DFT results

Within r2SCAN with spin–orbit coupling, electrons in the conduction band of Ag<sub>2</sub>CdSe<sub>3</sub>SiTe (Cm, #8) (remark: The undoped crystal's own electrons and holes change the coefficient by 10 μV/K or more up to 10¹⁸ per cm³ at 900 K, and the second set's often at heavier doping and lower temperature too. Those values hang on the gap, and on giving electrons and holes the same relaxation time. r2SCAN usually makes a gap too narrow. HSE06 gives these bands a gap of 1.20 eV) is found to have a maximum power factor divided by relaxation time at 300 K of 1.3 ×10¹⁰ W/(m K² s), a maximum power factor divided by relaxation time at 600 K of 3.7 ×10¹⁰ W/(m K² s) and a maximum power factor divided by relaxation time at 900 K of 8.6 ×10¹⁰ W/(m K² s).

Within r2SCAN with spin–orbit coupling, electrons in the conduction band of SiTe<sub>2</sub> (silicon ditelluride) (P2<sub>1</sub>/c, #14) (remark: The undoped crystal's own electrons and holes change the coefficient by 10 μV/K or more up to 10¹⁸ per cm³ at 900 K, and the second set's often at heavier doping and lower temperature too. Those values hang on the gap, and on giving electrons and holes the same relaxation time. r2SCAN usually makes a gap too narrow. HSE06 gives these bands a gap of 1.17 eV) is found to have a maximum power factor divided by relaxation time at 300 K of 5.6 ×10¹⁰ W/(m K² s), a maximum power factor divided by relaxation time at 600 K of 14 ×10¹⁰ W/(m K² s) and a maximum power factor divided by relaxation time at 900 K of 25 ×10¹⁰ W/(m K² s).

Within HSE06 with spin–orbit coupling, electrons in the conduction band of HfN<sub>4</sub>Ti<sub>2</sub> (Cmcm, #63) is found to have a maximum power factor divided by relaxation time at 300 K of 2.1 ×10¹⁰ W/(m K² s), a maximum power factor divided by relaxation time at 600 K of 6.4 ×10¹⁰ W/(m K² s) and a maximum power factor divided by relaxation time at 900 K of 12 ×10¹⁰ W/(m K² s).

Within HSE06 with spin–orbit coupling, electrons in the conduction band of Ag<sub>2</sub>AlBSe<sub>4</sub> (I-4, #82) is found to have a maximum power factor divided by relaxation time at 300 K of 1.6 ×10¹⁰ W/(m K² s), a maximum power factor divided by relaxation time at 600 K of 4.4 ×10¹⁰ W/(m K² s) and a maximum power factor divided by relaxation time at 900 K of 8.0 ×10¹⁰ W/(m K² s).

Within r2SCAN with spin–orbit coupling, hole transport in CsMgF<sub>3</sub> (cesium magnesium fluoride) (Pm-3m, #221) is found to have a maximum power factor divided by relaxation time at 300 K of 24 ×10¹⁰ W/(m K² s), a maximum power factor divided by relaxation time at 600 K of 47 ×10¹⁰ W/(m K² s) and a maximum power factor divided by relaxation time at 900 K of 54 ×10¹⁰ W/(m K² s).

Hole transport in C<sub>4</sub>H<sub>6</sub>FKN<sub>2</sub>O<sub>6</sub>S (P-1, #2) was studied in HSE06 with spin–orbit coupling (remark: The holes are so heavy that they may hop rather than move in bands, which the calculation assumes), where its maximum power factor divided by relaxation time at 300 K equals 3.2 ×10¹⁰ W/(m K² s) and its maximum power factor divided by relaxation time at 900 K equals 1.8 ×10¹⁰ W/(m K² s).

Within r2SCAN with spin–orbit coupling, holes in Ag2HgSiSe2S2 (C2) (remark: The undoped crystal's own electrons and holes change the coefficient by 10 μV/K or more up to 10¹⁸ per cm³ at 600 K and up to 10¹⁹ at 900 K, and the second set's often at heavier doping and lower temperature too. Those values, of which some even have their sign reversed, hang on the gap, and on giving electrons and holes the same relaxation time. r2SCAN usually makes a gap too narrow. HSE06 gives these bands a gap of 1.25 eV) is found to have a maximum power factor divided by relaxation time at 300 K of 9.2 ×10¹⁰ W/(m K² s), a maximum power factor divided by relaxation time at 600 K of 24 ×10¹⁰ W/(m K² s) and a maximum power factor divided by relaxation time at 900 K of 38 ×10¹⁰ W/(m K² s).

Within HSE06 with spin–orbit coupling, electrons in NaHF2 (R-3m) is found to have a maximum power factor divided by relaxation time at 300 K of 3.3 ×10¹⁰ W/(m K² s), a maximum power factor divided by relaxation time at 600 K of 9.3 ×10¹⁰ W/(m K² s) and a maximum power factor divided by relaxation time at 900 K of 17 ×10¹⁰ W/(m K² s).

Electrons in the conduction band of SrTe<sub>2</sub> (I4/mcm, #140) was studied in r2SCAN with spin–orbit coupling (remark: The undoped crystal's own electrons and holes change the coefficient by 10 μV/K or more up to 10¹⁸ per cm³ at 600 K and up to 10¹⁹ at 900 K, and the second set's often at heavier doping and lower temperature too. Those values hang on the gap, and on giving electrons and holes the same relaxation time. r2SCAN usually makes a gap too narrow. HSE06 gives these bands a gap of 0.84 eV), where its maximum power factor divided by relaxation time at 300 K equals 50 ×10¹⁰ W/(m K² s), its maximum power factor divided by relaxation time at 600 K equals 120 ×10¹⁰ W/(m K² s) and its maximum power factor divided by relaxation time at 900 K equals 160 ×10¹⁰ W/(m K² s).

Within r2SCAN with spin–orbit coupling, electrons in Sr3Pt2O6 (C2/c) (remark: The electrons are so heavy that they may hop rather than move in bands, which the calculation assumes) is found to have a maximum power factor divided by relaxation time at 300 K of 12 ×10¹⁰ W/(m K² s), a maximum power factor divided by relaxation time at 600 K of 14 ×10¹⁰ W/(m K² s) and a maximum power factor divided by relaxation time at 900 K of 14 ×10¹⁰ W/(m K² s).

Electrons in the conduction band of Ba<sub>3</sub>Cu<sub>2</sub>Rb<sub>2</sub>S<sub>10</sub>Sb<sub>2</sub> (C2/m, #12) was studied in r2SCAN with spin–orbit coupling, where its maximum power factor divided by relaxation time at 300 K equals 12 ×10¹⁰ W/(m K² s), its maximum power factor divided by relaxation time at 600 K equals 16 ×10¹⁰ W/(m K² s) and its maximum power factor divided by relaxation time at 900 K equals 17 ×10¹⁰ W/(m K² s).

Within r2SCAN with spin–orbit coupling, holes in Ca2ZnO3 (Cmc21) is found to have a maximum power factor divided by relaxation time at 300 K of 32 ×10¹⁰ W/(m K² s), a maximum power factor divided by relaxation time at 600 K of 40 ×10¹⁰ W/(m K² s) and a maximum power factor divided by relaxation time at 900 K of 45 ×10¹⁰ W/(m K² s).

Electrons in the conduction band of GeHfO<sub>5</sub>Sr (C2/c, #15) was studied in r2SCAN with spin–orbit coupling, where its maximum power factor divided by relaxation time at 300 K equals 2.8 ×10¹⁰ W/(m K² s), its maximum power factor divided by relaxation time at 600 K equals 7.5 ×10¹⁰ W/(m K² s) and its maximum power factor divided by relaxation time at 900 K equals 13 ×10¹⁰ W/(m K² s).

Within r2SCAN with spin–orbit coupling, hole transport in CCa<sub>2</sub>F<sub>2</sub>N<sub>2</sub> (P-3m1, #164) (remark: The holes are so heavy that they may hop rather than move in bands, which the calculation assumes) is found to have a maximum power factor divided by relaxation time at 300 K of 14 ×10¹⁰ W/(m K² s), a maximum power factor divided by relaxation time at 600 K of 22 ×10¹⁰ W/(m K² s) and a maximum power factor divided by relaxation time at 900 K of 24 ×10¹⁰ W/(m K² s).

Within r2SCAN with spin–orbit coupling, electrons in ThOS (P4/nmm) is found to have a maximum power factor divided by relaxation time at 300 K of 3.3 ×10¹⁰ W/(m K² s), a maximum power factor divided by relaxation time at 600 K of 9.0 ×10¹⁰ W/(m K² s) and a maximum power factor divided by relaxation time at 900 K of 16 ×10¹⁰ W/(m K² s).

Within HSE06 with spin–orbit coupling, electrons in Hg3SeS2 (Cmc21) is found to have a maximum power factor divided by relaxation time at 300 K of 0.64 ×10¹⁰ W/(m K² s), a maximum power factor divided by relaxation time at 600 K of 1.9 ×10¹⁰ W/(m K² s) and a maximum power factor divided by relaxation time at 900 K of 3.8 ×10¹⁰ W/(m K² s).

Within HSE06 with spin–orbit coupling, hole transport in Ag<sub>3</sub>AsO<sub>4</sub> (silver orthoarsenate) (P-43n, #218) is found to have a maximum power factor divided by relaxation time at 300 K of 17 ×10¹⁰ W/(m K² s), a maximum power factor divided by relaxation time at 600 K of 31 ×10¹⁰ W/(m K² s) and a maximum power factor divided by relaxation time at 900 K of 35 ×10¹⁰ W/(m K² s).

Within r2SCAN with spin–orbit coupling, electrons in Ga4AsP3 (P-43m) is found to have a maximum power factor divided by relaxation time at 300 K of 21 ×10¹⁰ W/(m K² s), a maximum power factor divided by relaxation time at 600 K of 73 ×10¹⁰ W/(m K² s) and a maximum power factor divided by relaxation time at 900 K of 140 ×10¹⁰ W/(m K² s).

Within HSE06 with spin–orbit coupling, hole transport in Bi<sub>10</sub>O<sub>24</sub>Se<sub>3</sub> (C2, #5) (remark: The holes are so heavy that they may hop rather than move in bands, which the calculation assumes) is found to have a maximum power factor divided by relaxation time at 300 K of 6.2 ×10¹⁰ W/(m K² s), a maximum power factor divided by relaxation time at 600 K of 7.5 ×10¹⁰ W/(m K² s) and a maximum power factor divided by relaxation time at 900 K of 8.7 ×10¹⁰ W/(m K² s).

Within HSE06 with spin–orbit coupling, electrons in SrMgP2O7 (P21/c) is found to have a maximum power factor divided by relaxation time at 300 K of 2.9 ×10¹⁰ W/(m K² s), a maximum power factor divided by relaxation time at 600 K of 8.1 ×10¹⁰ W/(m K² s) and a maximum power factor divided by relaxation time at 900 K of 14 ×10¹⁰ W/(m K² s).

Electrons in the conduction band of Ag<sub>2</sub>CdSe<sub>2</sub>SiTe<sub>2</sub> (Fmm2, #42) was studied in HSE06 with spin–orbit coupling, where its peak τ-scaled power factor σS²/τ at 300 K under the constraint abs(S) ≥ 100 μV K⁻¹ equals 1.4 ×10¹⁰ W/(m K² s), its peak τ-scaled power factor σS²/τ at 600 K under the constraint abs(S) ≥ 100 μV K⁻¹ equals 4.1 ×10¹⁰ W/(m K² s) and its peak τ-scaled power factor σS²/τ at 900 K under the constraint abs(S) ≥ 100 μV K⁻¹ equals 15 ×10¹⁰ W/(m K² s).

Electrons in the conduction band of B<sub>7</sub>Li<sub>3</sub>O<sub>12</sub> (P-1, #2) was studied in r2SCAN with spin–orbit coupling, where its maximum power factor divided by relaxation time at 300 K equals 3.6 ×10¹⁰ W/(m K² s), its maximum power factor divided by relaxation time at 600 K equals 9.6 ×10¹⁰ W/(m K² s) and its maximum power factor divided by relaxation time at 900 K equals 16 ×10¹⁰ W/(m K² s).

Within r2SCAN with spin–orbit coupling, hole transport in Ni<sub>3</sub>S<sub>8</sub>Ta<sub>2</sub> (Pbam, #55) (remark: The undoped crystal's own electrons and holes change the coefficient by 10 μV/K or more up to 10¹⁹ per cm³ at 600 K and up to 10²⁰ at 900 K, and the second set's often at heavier doping and lower temperature too. Those values, of which some even have their sign reversed, hang on the gap, and on giving electrons and holes the same relaxation time. r2SCAN usually makes a gap too narrow) is found to have a maximum power factor divided by relaxation time at 300 K of 8.8 ×10¹⁰ W/(m K² s), a maximum power factor divided by relaxation time at 600 K of 15 ×10¹⁰ W/(m K² s) and a maximum power factor divided by relaxation time at 900 K of 22 ×10¹⁰ W/(m K² s).

Within r2SCAN with spin–orbit coupling, hole transport in P<sub>14</sub>Sr<sub>3</sub> (P2<sub>1</sub>/c, #14) is found to have a maximum power factor divided by relaxation time at 300 K of 13 ×10¹⁰ W/(m K² s) and a maximum power factor divided by relaxation time at 900 K of 21 ×10¹⁰ W/(m K² s).

Within HSE06 with spin–orbit coupling, hole transport in Ta<sub>2</sub>NiS<sub>5</sub> (tantalum nickel sulfide) (Cmcm, #63) is found to have a maximum power factor divided by relaxation time at 300 K of 10 ×10¹⁰ W/(m K² s), a maximum power factor divided by relaxation time at 600 K of 19 ×10¹⁰ W/(m K² s) and a maximum power factor divided by relaxation time at 900 K of 23 ×10¹⁰ W/(m K² s).

Electrons in the conduction band of Na<sub>3</sub>BO<sub>3</sub> (trisodium borate) (P2<sub>1</sub>/c, #14) was studied in HSE06 with spin–orbit coupling, where its maximum power factor divided by relaxation time at 300 K equals 3.0 ×10¹⁰ W/(m K² s), its maximum power factor divided by relaxation time at 600 K equals 8.3 ×10¹⁰ W/(m K² s) and its maximum power factor divided by relaxation time at 900 K equals 15 ×10¹⁰ W/(m K² s).

Within r2SCAN with spin–orbit coupling, hole transport in MgNaO<sub>6</sub>WY (P2<sub>1</sub>, #4) (remark: The holes are so heavy that they may hop rather than move in bands, which the calculation assumes) is found to have a maximum power factor divided by relaxation time at 300 K of 9.0 ×10¹⁰ W/(m K² s), a maximum power factor divided by relaxation time at 600 K of 10 ×10¹⁰ W/(m K² s) and a maximum power factor divided by relaxation time at 900 K of 9.9 ×10¹⁰ W/(m K² s).

Electrons in Sr4Bi2S (Cmce) was studied in r2SCAN with spin–orbit coupling (remark: The undoped crystal's own electrons and holes change the coefficient by 10 μV/K or more up to 10¹⁸ per cm³ at 900 K, and the second set's often at heavier doping and lower temperature too. Those values hang on the gap, and on giving electrons and holes the same relaxation time. r2SCAN usually makes a gap too narrow. HSE06 gives these bands a gap of 0.62 eV), where its maximum power factor divided by relaxation time at 600 K equals 8.6 ×10¹⁰ W/(m K² s) and its maximum power factor divided by relaxation time at 900 K equals 18 ×10¹⁰ W/(m K² s).

Hole transport in ordered Mg<sub>0.5</sub>Cd<sub>0.5</sub>Te (P3m1, #156) was studied in r2SCAN with spin–orbit coupling, where its peak τ-scaled power factor σS²/τ at 300 K under the constraint abs(S) ≥ 100 μV K⁻¹ equals 5.6 ×10¹⁰ W/(m K² s).

Electrons in the conduction band of In<sub>2</sub>S (indium(I) sulfide) (P31m, #157) was studied in HSE06 with spin–orbit coupling, where its maximum power factor divided by relaxation time at 300 K equals 11 ×10¹⁰ W/(m K² s), its maximum power factor divided by relaxation time at 600 K equals 32 ×10¹⁰ W/(m K² s) and its maximum power factor divided by relaxation time at 900 K equals 49 ×10¹⁰ W/(m K² s).

Within r2SCAN with spin–orbit coupling, electrons in the conduction band of N<sub>2</sub>Sr<sub>6</sub>Te<sub>3</sub> (I4/mmm, #139) (remark: The undoped crystal's own electrons and holes change the coefficient by 10 μV/K or more up to 10¹⁸ per cm³ at 900 K, and the second set's often at heavier doping and lower temperature too. Those values hang on the gap, and on giving electrons and holes the same relaxation time. r2SCAN usually makes a gap too narrow. HSE06 gives these bands a gap of 1.59 eV) is found to have a maximum power factor divided by relaxation time at 300 K of 5.6 ×10¹⁰ W/(m K² s), a maximum power factor divided by relaxation time at 600 K of 14 ×10¹⁰ W/(m K² s) and a maximum power factor divided by relaxation time at 900 K of 22 ×10¹⁰ W/(m K² s).

Electrons in the conduction band of monoclinic gallium(II) telluride was studied in HSE06 with spin–orbit coupling, where its maximum power factor divided by relaxation time at 300 K equals 12 ×10¹⁰ W/(m K² s), its maximum power factor divided by relaxation time at 600 K equals 36 ×10¹⁰ W/(m K² s) and its maximum power factor divided by relaxation time at 900 K equals 69 ×10¹⁰ W/(m K² s).